Computed values

- Ta2Re7 (P-3m1): r²SCAN volume of the conventional unit cell 138.8 Å³, number of atoms in the cell 9
- Mg3Zn5Pt4O16 (P2/m): HSE volume of the conventional unit cell (28 atoms) 308.6 Å³, volume per atom 11.02 Å³
- ilmenite-type calcium stannate: MACE-MPA-0 (machine-learned potential) volume of the conventional unit cell (hexagonal axes) 415.6 Å³, number of formula units Z 6
- Fe8Ga (I4/mmm): GGA-PBEsol volume of the conventional unit cell (Z = 2) 199.1 Å³
- ScCuAgAl3 (P6_3/mmc): r²SCAN volume of the conventional unit cell (12 atoms) 201.0 Å³
- TlIO4 (I41/a): r2SCAN+SOC volume of the conventional unit cell 440.9 Å³, number of atoms in the cell 24
- CdB (R-3m): r2SCAN+rVV10 volume of the conventional unit cell (hexagonal axes) 161.0 Å³, number of formula units Z 6
- TiRhCu2 (I4/mmm): GGA-PBEsol volume of the conventional unit cell 103.1 Å³, number of atoms in the cell 8